Simulation summary

Within r²SCAN+rVV10, germanium monosulfide (GeS) (Imm2, no. 44) is found to have an energy above the convex hull of 80 meV atom⁻¹, a cohesive energy per atom of 3.79 eV per atom and a ρ of 3.64 g/cm3. Experimentally, GeS (Pnma) has a cohesive energy of 715 kJ/mol, or 3.71 eV per atom (heats of formation). Experimentally, GeS (amorphous) has a density of 3.31 g/cm³ (red-brown form, specific gravity).